| Formula | Space group | System | Functional | Remark | Result | experimental value |
|---|---|---|---|---|---|---|
| IrBa2O5 | Pnma | - | r2SCAN+rVV10 | - | volume 14.8 Å³ per atom | - |
| KBOF2 | P21/c | O-site vacancy, on the 4e position, fractional coordinates 0.14, 0.24, 0.63 | DFT-HSE06 | further charges may be stable | transition level above valence band (+2/0) 3.27 eV; transition level below conduction band (+2/0) 4.84 eV | - |
| CuErS2 | Pnma | Mg replacing Er, defect formation energy minimized over growth conditions | r2SCAN with HSE06 band edges | further charges may be stable | formation energy with Fermi level at valence band top (charge +1) 1.91 eV; formation energy with Fermi level at valence band top (charge -1) 1.28 eV | - |
| Bi3LaTe6 | P21/m | Zr replacing La, defect formation energy minimized over growth conditions | r2SCAN+rVV10 with HSE06 band edges | - | formation energy with Fermi level in mid gap 0.91 eV | - |
| BiSrRbCl6 | P-31c | - | r2SCAN+rVV10 | - | volume 34.5 Å³ per atom | - |
| cerussite (PbCO3) | Pnma | - | MS2 | - | formation energy -1.35 eV per atom | formation enthalpy = -699.2 kJ/mol (cerussite, 298.15 K) |
| Ti2VO6H | P21/c | - | r2SCAN+U shifted to the HSE06 gap | - | refractive index at long wavelengths 2.28; electronic permittivity 5.19; refractive index at 589 nm 2.41; birefringence at long wavelengths 0.149; birefringence at 589 nm 0.162; onset of direct absorption at 1 per μm 2.66 eV | - |
| ZnCdS2 | P4/mmm | using the CdZnSe2 cell parameters | N12 | - | elastic Debye temperature 227.3 K | - |
| GaZn4Ag | C2/m | - | DFT-r2SCAN | - | shear modulus 21.6 GPa; Young's modulus 58.7 GPa; Poisson ratio 0.36; density 7.79 g/cm³; hydrostatic bulk modulus 51.6 GPa; universal anisotropy index 3.2 | - |
| Sn2Be2AsP3 | C2 | - | DFT-HSE06 | - | formation energy -0.28 eV per atom | - |
| Mo2Zr2Si | C2/c | - | the learned potential PET-MAD, at its own relaxed structure and not DFT's | - | volume in a learned potential, at its own relaxed structure 18.30 Å³ per atom; formation energy in a learned potential, at its own relaxed structures -0.286 eV per atom; energy above rivals in a learned potential, at its own relaxed structures 247 meV per atom | - |
| AlGaNi2Fe2Ti2 | P-4m2 | - | DFT-r2SCAN | - | reflectance (450 nm) 49 %; reflectance (550 nm) 50 %; reflectance (633 nm) 49 %; reflectance (650 nm) 50 % | - |
| Sr2Au3ZnSn4 | P-4m2 | - | DFT-r2SCAN | - | electrons per atom (filled shells, Au 5d) 9.7; band centre from the Fermi level (filled shells, Au 5d) -5.05 eV; electrons per atom (filled shells, Zn 3d) 10; band centre from the Fermi level (filled shells, Zn 3d) -7.57 eV; electrons per atom (filled shells, Sn 5s) 1.6; band centre from the Fermi level (filled shells, Sn 5s) -7.46 eV | - |
| InPd3Ba2Sb4 | P-4m2 | - | r2SCAN+rVV10 | - | permittivity at 633 nm (ε1) 1.8; permittivity at 633 nm (ε2) 11 | - |
| ThBa3S7 | Imm2 | - | r2SCAN with spin–orbit coupling | - | valence spin splitting 0.00 meV; conduction spin splitting 0.00 meV | - |
| Cu12Mo | Im-3 | - | PET-OMat-S (machine-learned potential) | - | formation energy 0.23 eV per atom | - |
| PtLa2BaO5 | P4/mbm | 300 K | DFT-r2SCAN | - | lattice thermal conductivity (a) 2.5 W/(m K); lattice thermal conductivity (b) 2.5 W/(m K); lattice thermal conductivity (c) 2.8 W/(m K) | - |
| RbInSe2O6 | Pnma | - | DFT-r2SCAN | - | nearest neighbours (Se–O) 1.70 Å; nearest neighbours (In–O) 2.15 Å; nearest neighbours (Rb–O) 2.99 Å | - |
| VSbO4 | I41md | - | DFT-r2SCAN | - | energy above hull 0.0 meV/atom; cohesive energy 5.17 eV/atom; density 5.96 g/cm³; formation energy with spin-orbit coupling -2.071 eV/atom | VSbO4 (P42/mnm): density = 5980 kg/m³, or 5.98 g/cm³ |
| Sn2Mg5La | Immm | - | DFT-r2SCAN | - | elastic constant (C11) 93.8 GPa; elastic constant (C12) 17.9 GPa; elastic constant (C13) 30.3 GPa; elastic constant (C22) 80.8 GPa; elastic constant (C23) 30.5 GPa; elastic constant (C33) 98.2 GPa | - |
| Zr2MgN3 | Pnma | - | DFT-r2SCAN | - | absorption of a small sphere in water (400 to 700 nm) 20 μm²/μm³; absorption of a small sphere in water (700 to 1350 nm) 19 μm²/μm³ | - |
| Pd2Ta | I4/mmm | - | PET-MAD-S 1.6 (machine-learned potential) | - | lowest optical phonon at the zone centre (negative if imaginary) 128.0 cm⁻¹ | - |
| ZrY2N3 | P-3m1 | - | DFT-r2SCAN | - | net magnetic moment 0.00 μB per atom | - |
| stannite-type GaZn2CuS4 | - | hole-type charge carriers | r2SCAN with spin–orbit coupling | - | Seebeck coefficient at 600 K (doping 1e+18 per cm³) 728 μV/K; Seebeck coefficient at 600 K (doping 1e+19 per cm³) 530 μV/K; Seebeck coefficient at 600 K (doping 1e+20 per cm³) 336 μV/K; Seebeck coefficient at 600 K (doping 1e+21 per cm³) 163 μV/K | - |
| SnZn7La2 | P-4m2 | - | DFT-r2SCAN | - | width of hyperbolic range 0.00 eV; mean interband ε2 from 800 to 2500 nm 32 | - |
| (AlxAs1−x)2O3 (x = 0.9375) | R-3c | configurationally random alloy | DFT-r2SCAN | The semilocal gap was 0.10 eV narrower at other k-points than at the end members' valleys, so the gap is too wide by about that | mixing energy 65.6 meV/atom; interaction parameter 2.800 eV per shared site; density 4.11 g/cm³; volume above Vegard's law -3.6 % | - |
| Fd-3m YPt2(110) on R-3c LaAlO3(10-14) | - | - | r2SCAN+rVV10 with HSE06 band edges | this method failed a lab check: a barrier's change between two metals on one substrate | electron barrier 2.22 eV; hole barrier 3.03 eV | - |
| InAgIrMg | F-43m | - | DFT-HSE06 | - | bulk modulus 124 GPa | - |
| α-quartz SiO2 | - | N replacing O next to N replacing O | DFT-HSE06 | the host may rearrange around N_O–N_O(0); N_O–N_O(0) may not be converged | net spin moment (charge 0) 0 μB | - |
| Cu4CdZnSn2S8 | P-42m | holes | r2SCAN with spin–orbit coupling | The undoped crystal's own electrons and holes change the coefficient by 10 μV/K or more up to 10¹⁹ per cm³ at 600 K and up to 10²⁰ at 900 K, and the second set's often at heavier doping and lower temperature too. Those values, of which some even have their sign reversed, hang on the gap, and on giving electrons and holes the same relaxation time. r2SCAN usually makes a gap too narrow. HSE06 gives these bands a gap of 1.13 eV | Seebeck coefficient at 900 K (doping 1e+18 per cm³) -109 μV/K; Seebeck coefficient at 900 K (doping 1e+19 per cm³) 13 μV/K; Seebeck coefficient at 900 K (doping 1e+20 per cm³) 323 μV/K; Seebeck coefficient at 900 K (doping 1e+21 per cm³) 168 μV/K | - |
| AlLaBaO4 | P212121 | - | DFT-HSE06 | - | calculated least direct gap 6.12 eV | - |
| Li4PmHo3Se8 | R-3m | - | DFT-HSE06 | 4f levels left out | calculated band gap 2.31 eV | - |